BaVO3F in Pnma by r²SCAN, harmonic, at constant volume => r2SCAN harmonic phonon heat capacity at 298 K 118.2 J/(mol K)
Yb2InPb2 in Cmmm by PBEsol, quasi-harmonic to first order, at constant pressure, with the electrons' part, if any => molar heat capacity C_p at 300 K using the PBEsol functional 131.5 J/(mol K)
wurtzite BeS in P63mc by GGA-PBE => lowest q = 0 optical phonon frequency ν_opt (minus sign if imaginary) 161.4 cm-1, mean linear expansion coefficient α at 300 K 6.397 ppm/°C, α_⊥c(300 K) 6.578 ppm/°C, CTE ∥ c at 300 K 6.035 ppm/°C, Grüneisen parameter at 300 K 0.856, isobaric heat capacity at 300 K 36.68 J/(mol K); vs observed: BeS (F-43m): heat capacity = 34 J/(mol K) (298 K)
ZrHg3 in Pm-3m by GGA-PBEsol => lowest q = 0 optical phonon frequency ν_opt (minus sign if imaginary) 60.72 cm-1, mean linear expansion coefficient α at 300 K 15.96 ppm/°C, Grüneisen parameter at 300 K 2.465, isobaric heat capacity at 300 K 103.80 J/(mol K), absolute entropy at 298.15 K 199.56 J/(mol K)
hexagonal Na3Sb in P63/mmc by PET-OMAD-S (machine-learned potential) => absolute entropy at 298.15 K 169.88 J/(mol K); vs observed: standard entropy = 176.2 J/(mol K) (298 K)
Ta3NbC4 in P4/mmm by PET-OMAD-S (machine-learned potential) => lowest q = 0 optical phonon frequency ν_opt (minus sign if imaginary) 90.95 cm-1, mean linear expansion coefficient α at 300 K 6.492 ppm/°C, α_⊥c(300 K) 6.343 ppm/°C, CTE ∥ c at 300 K 6.790 ppm/°C, Grüneisen parameter at 300 K 2.076, isobaric heat capacity at 300 K 149.84 J/(mol K)
LaIrGe3 in I4mm, element: La by PBEsol, harmonic => ω_upper/ω_lower for the first phonon band gap (PBEsol, 1 if none) 1.06, ZPE (PBEsol) 27.5 meV per atom, PBEsol vibrational entropy S_vib at 298 K 183.0 J/(mol K), average La vibrational frequency (PBEsol) 99 cm-1, lanthanum mean force constant ⟨F⟩ calculated with PBEsol 88 N/m, single-axis r.m.s. vibration amplitude of lanthanum at 0 K calculated with the PBEsol functional 0.0365 Å
Sr3RuC4N4 in P1 by a learned potential, harmonic, at constant volume, on a structure that the potential relaxed and DFT didn't => harmonic phonon heat capacity at 298 K calculated with a machine-learned potential 221 J/(mol K)
SrRu2P2 in I4/mmm by PBEsol, quasi-harmonic to first order, at constant pressure => molar heat capacity C_p at 300 K using the PBEsol functional 113.0 J/(mol K)
Hg3Tl4 in I-43d by PBEsol, quasi-harmonic to first order, at constant pressure, with the electrons' part, if any => molar heat capacity C_p at 300 K using the PBEsol functional 188.3 J/(mol K)
Na2FePtO4(OH) in C2/m by PET-OMat, harmonic, at constant volume, on a structure that the potential relaxed and DFT didn't => harmonic phonon heat capacity at 298 K calculated with a machine-learned potential 186 J/(mol K)
HfAu3 in Pmmn, element: Au by PBEsol, harmonic => ω_upper/ω_lower for the first phonon band gap (PBEsol, 1 if none) 1, ZPE (PBEsol) 18.5 meV per atom, PBEsol vibrational entropy S_vib at 298 K 179.6 J/(mol K), average Au vibrational frequency (PBEsol) 96 cm-1, gold mean force constant ⟨F⟩ calculated with PBEsol 119 N/m, single-axis r.m.s. vibration amplitude of gold at 0 K calculated with the PBEsol functional 0.0319 Å
AlB2-type HfB2 in P6/mmm by PET-OMAD-S (machine-learned potential) => mean linear expansion coefficient α at 300 K 4.858 ppm/°C, Grüneisen parameter at 300 K 1.147, isobaric heat capacity at 300 K 50.55 J/(mol K), absolute entropy at 298.15 K 45.63 J/(mol K); vs observed: linear thermal expansion coefficient = 5.7 10⁻⁶/K, heat capacity = 11.89 cal/(mol K) (293 K), standard entropy = 10.2 cal/(mol K) (298 K)
La4MgRh6Ge6 in Im-3m by PET-MAD, quasi-harmonic to first order, at constant pressure, on a structure that the potential relaxed and DFT didn't => heat capacity at constant pressure at 300 K by a learned potential 413 J/(mol K)
FeB-type MnB in Pnma, double counting: fixed, kelvin: 600 by PBEsol+DMFT at 600 K with a fixed double counting, paramagnetic => band gap of the paramagnetic state from DMFT 0.0 eV, m*/m_band (DMFT) 3.2, electronic specific heat coefficient γ per formula unit from dynamical mean-field theory 21.6 mJ/(mol K²), largest screened local moment along one axis from paramagnetic DMFT 1.3 μ_B, largest instantaneous local magnetic moment along one axis from DMFT 2.28 μ_B; vs observed: MnB (Pnma): band gap = 0 eV (a metal, no gap), Sommerfeld coefficient = 5.48 mJ/(mol K²)
B2 ScRh in Pm-3m by PBEsol, harmonic, at constant volume => constant-volume heat capacity at 298 K (PBEsol, harmonic approximation) 46.6 J/(mol K)
BaRh2Sb2 in I4/mmm, element: Sb by r²SCAN+rVV10, harmonic, at constant volume => r2SCAN harmonic phonon heat capacity at 298 K 120.0 J/(mol K)
matlockite-type BaFCl in P4/nmm by PET-OMAD-S (machine-learned potential) => lowest q = 0 optical phonon frequency ν_opt (minus sign if imaginary) 77.36 cm-1, mean linear expansion coefficient α at 300 K 23.08 ppm/°C, α_⊥c(300 K) 25.32 ppm/°C, CTE ∥ c at 300 K 18.59 ppm/°C, Grüneisen parameter at 300 K 1.783, isobaric heat capacity at 300 K 73.77 J/(mol K)
KAuF4 in I4/mcm by GGA-PBEsol => lowest q = 0 optical phonon frequency ν_opt (minus sign if imaginary) 49.94 cm-1, mean linear expansion coefficient α at 300 K 35.94 ppm/°C, Grüneisen parameter at 300 K 1.235, isobaric heat capacity at 300 K 134.28 J/(mol K), absolute entropy at 298.15 K 192.48 J/(mol K)
ordered Cd0.5Zn0.5Se in P-4m2 by PET-OMAD-S (machine-learned potential) => lowest q = 0 optical phonon frequency ν_opt (minus sign if imaginary) 54.60 cm-1, mean linear expansion coefficient α at 300 K 7.243 ppm/°C, Grüneisen parameter at 300 K 0.768, isobaric heat capacity at 300 K 48.02 J/(mol K), absolute entropy at 298.15 K 79.40 J/(mol K)
CsYCdSe3 in Cmcm, element: Cs by PBEsol, harmonic, at constant volume => constant-volume heat capacity at 298 K (PBEsol, harmonic approximation) 145.2 J/(mol K)
Be2P2O7 in C2, element: O by r²SCAN+rVV10, harmonic => ZPVE (r²SCAN) 111.6 meV per atom, r2SCAN phonon entropy S_ph(298 K) 128 J/(mol K), r2SCAN harmonic phonon heat capacity at 298 K 152 J/(mol K), centroid of the O-projected phonon DOS calculated with r2SCAN 563 cm-1
YZr3B8 in P6/mmm by GGA-PBEsol => mean linear expansion coefficient α at 300 K 5.034 ppm/°C, Grüneisen parameter at 300 K 1.327, isobaric heat capacity at 300 K 198.5 J/(mol K), absolute entropy at 298.15 K 148.7 J/(mol K)
wurtzite CdTe by GGA-PBEsol => absolute entropy at 298.15 K 95.46 J/(mol K); vs observed: CdTe (F-43m): standard entropy = 100 J/(mol K) (single crystal, 298 K)